Cu4Ge2Sr (Cmmm, No. 65) | r2SCAN | plasma frequency 6.09 eV | rms band velocity at the Fermi level 8.57 ×10⁵ m/s | ρλ 11.8 ×10⁻¹⁶ Ω m² | smallest principal plasma frequency 5.60 eV | maximum Drude plasma frequency 6.53 eV | product of resistivity and electron mean free path along the most favourable axis 11.1 ×10⁻¹⁶ Ω m²
CuHg2 (Immm) | r2SCAN | magnetization M 0.00 Bohr magnetons per atom
BaIr2GeP (I4mm) | r2SCAN | electric field gradient Vzz at Ba -9.75 ×10²¹ V/m² | electric field gradient asymmetry η at the barium nucleus 0.00 | modulus of the barium nuclear quadrupole coupling e²Qq/h 55.6 MHz | maximum barium nuclear quadrupole resonance (NQR) frequency 27.8 MHz | electric field gradient Vzz at Ge -4.09 ×10²¹ V/m² | electric field gradient asymmetry η at the germanium nucleus 0.00
ordered AuInSe0.5S1.5 (C2, No. 5) | HSE06 | theoretical bandgap energy 1.67 eV
Y3NiPd2 (P4/mmm) | r2SCAN | colour parameter L* 74 | CIE a* 4 | CIELAB yellow-blue coordinate b* 11 | chroma in the CIE L*a*b* colour space 12
BaCa2Y (P4/mmm, No. 123) | MACE-MPA-0 (machine-learned potential) (remark: doubtful: it relaxed to a cell whose proportions differ from the given one's by over 8%) | arithmetic mean of the Voigt and Reuss shear moduli 9.21 GPa | Hill-averaged Young's modulus 23.68 GPa | elastic constant C11 30.27 GPa | elastic constant C12 6.78 GPa | elastic constant C13 17.10 GPa | elastic constant C33 23.47 GPa
BCr (Cmcm, No. 63), applied [001]–[100] shear of +4.5% | MGGAC | electronic DOS in a window of about ±0.2 eV centered on the Fermi energy 0.608 states/eV per atom | average Fermi velocity 3.563 10⁵ m/s
Li2Na2Rb3Te4Tl (Fmm2, No. 42) | HSE06 | theoretical bandgap energy 2.75 eV
elpasolite F6GdNaRb2 | r2SCAN | Nv at room temperature 2.6e+21 cm^-3 | energy offset ΔE to the next same-spin valence band 0.00 eV | separation of the valence-band edges of the two spin channels 0.89 eV
GdOsIrSi2 (I-4m2) | r2SCAN | plasma frequency 4.24 eV | rms band velocity at the Fermi level 6.19 ×10⁵ m/s | ρλ 17.5 ×10⁻¹⁶ Ω m² | smallest principal plasma frequency 3.72 eV | maximum Drude plasma frequency 5.13 eV | product of resistivity and electron mean free path along the most favourable axis 12.0 ×10⁻¹⁶ Ω m²
Cu2SiSe2S (Cmc21), at 300 K | r2SCAN | phonon frequency below which 50% of the heat is carried 29 cm^-1 | phonon frequency below which 90% of the heat is carried 58 cm^-1
VPd3 (Pm-3m), +2.4% biaxial strain in the (111) plane, other dimensions held | HSE06 (remark: not the ground state) | electronic DOS in a window of about ±0.2 eV centered on the Fermi energy 0.380 states/eV per atom | degree of spin polarisation around EF 11.91 % | maximum site-projected spin moment 1.971 μB | E(ε) − E(0) 2.148 meV/atom | mean in-plane normal stress in the tension-positive convention 8.978 GPa
CoGe2La2Ru (P-4m2, No. 115) | r2SCAN | modulus of the cobalt nuclear quadrupole coupling e²Qq/h 61.2 MHz | maximum cobalt nuclear quadrupole resonance (NQR) frequency 13.1 MHz | electric field gradient Vzz at Ru -3.21 ×10²¹ V/m² | electric field gradient asymmetry η at the ruthenium nucleus 0.01 | modulus of the ruthenium nuclear quadrupole coupling e²Qq/h 35.7 MHz | maximum ruthenium nuclear quadrupole resonance (NQR) frequency 10.7 MHz
Ge2NaO6V (C2/c, No. 15) | r2SCAN+SOC | μ_orb of V (spins ∥ b) -0.040 μB
Mg2Al3Si5 (P4/mmm) | r2SCAN | shear elastic modulus 13 GPa | Young modulus 38 GPa
Ga2SeS2 (Cc) | r2SCAN | 11 component of the elastic stiffness tensor in Voigt notation 59.8 GPa | 12 component of the elastic stiffness tensor in Voigt notation 16.9 GPa | 13 component of the elastic stiffness tensor in Voigt notation 16.5 GPa | 22 component of the elastic stiffness tensor in Voigt notation 54.3 GPa | 23 component of the elastic stiffness tensor in Voigt notation 22.3 GPa | 33 component of the elastic stiffness tensor in Voigt notation 102 GPa
CdHo2S4 (Fd-3m, No. 227) | r2SCAN+rVV10 (remark: 4f moments left out) | magnetization M 0.00 Bohr magnetons per atom
GeLa3Se2 (Immm, No. 71) | r2SCAN | r2SCAN resistivity of a square wire of width 8 nm at room temperature, including any spin-orbit correction 44.4 μΩ·cm | electron mean free time in the Drude model at room temperature 15.9 fs | phonon-limited resistivity at 77 K from the Ziman formula (r2SCAN, including any spin-orbit correction) 4.53 μΩ·cm | plasma energy ħω_p (r2SCAN) 3.41 eV | temperature coefficient of the phonon-limited resistivity at room temperature (r2SCAN, with any spin-orbit correction) 0.354 % per K | ratio of worst-direction to best-direction resistivity in r2SCAN, after any SOC correction 1.18
Fe2NNb4 (Fd-3m, No. 227), neutral nitrogen vacancy, nitrogen chemical potential at its upper limit | r2SCAN | ΔEf without atomic relaxation 4.45 eV | change in total magnetic moment 0.0 μB
Sr5GeSb2 (Pnma) | r2SCAN+rVV10 | Sb 5p orbital occupancy per atom 4.9 | band center ε_5p − E_VBM of occupied Sb states -1.38 eV
CHf2O (P4/mmm, No. 123) | r2SCAN | D_calc 13.30 g cm⁻³ | mean distance to the closest neighbouring atom 2.285 Å | lattice parameter a 3.243 Å | c 4.569 Å | average nearest-neighbor distance at the 6-coordinate Hf site 2.290 Å
amorphous Zn0.6Al0.4O0.73N0.31 on 4H-SiC | r2SCAN with hybrid band edges (remark: a learned potential made the glass; this method failed a lab check: barrier for electrons) | conduction band offset (barrier for electrons) -0.806 eV
Cs2CuH5 (I4mm, No. 107) | r2SCAN | NN Cu–H separation 1.51 Å | NN Cs–H separation 3.12 Å
amorphous Sn53Ga25In22 oxide | r2SCAN+rVV10 (remark: a learned potential made the glass) | material density 6.36 g cm⁻³
Ir5RuSc6 (Cmmm, No. 65) | r2SCAN | imaginary dielectric function ε2 (interband only) at 3 eV 8.0 | imaginary dielectric function ε2 (interband only) at 5 eV 20
NY3Zn (Pm-3m, No. 221) | HSE06 | incompressibility 86 GPa
BeTe (F-43m, No. 216), temperature: 300 | Boltzmann equation in PET-MAD, on a structure that the potential relaxed and DFT didn't | relative coherence contribution to the lattice thermal conductivity at room temperature (BTE, machine-learned potential) 0.00 % | fractional four-phonon scattering rate Γ4/Γ_tot of heat-carrying phonons at room temperature from the Boltzmann transport equation (BTE) using an ML interatomic potential 14.0 % | mean free path above which phonons carry half of the heat at room temperature (Boltzmann transport, machine-learned potential) 169.2 nm | BTE-calculated a-axis lattice thermal conductivity κL at room temperature using a machine learning potential (MLP) 74.89 W m-1 K-1 | κL along b at room temperature (BTE, MLIP) 74.89 W m-1 K-1 | c-axis phonon thermal conductivity κph at room temperature (Boltzmann transport equation, MLFF) 74.89 W m-1 K-1
a-Si0.35Zr0.15Te0.5O2 | r2SCAN+rVV10 (remark: a learned potential made the glass) | specific heat capacity in the harmonic approximation at 500 K 0.539 kJ/(kg K) | specific heat capacity in the harmonic approximation at 600 K 0.562 kJ/(kg K)
Ag(110) [Fm-3m]/AlGaAs2(112) [P-4m2] [zincblende (110)] interface, coincidence cell 2 | r2SCAN+rVV10 (remark: this method failed a lab check: work of separation) | work of separation 1.18 J/m^2
MgWP2 (P63/mmc) | the learned potential PET-MAD, at its own relaxed structure and not DFT's | V0 (MLIP-relaxed structure) 16.24 A^3/atom | E_f (MLIP energies, MLIP-relaxed geometries) -0.495 eV/atom | MLIP energy above competing phases (MLIP-relaxed structures) 86 meV/atom
Al6Ca2Zn (C2/m, No. 12) | r2SCAN | Zn 3d orbital occupancy per atom 9.9 | zinc 3d band centre (filled states only, Fermi level at zero) -7.76 eV | Al 3p orbital occupancy per atom 2.5 | aluminum 3p band centre (filled states only, Fermi level at zero) -3.28 eV
ZnGeP2(110) [I-42d]/CuInS2(110) [I-42d] interface | r2SCAN+rVV10 | work of separation 1.62 J/m^2 | minimum distance across the interface 2.24 Å | dipole at the interface 0.12 eV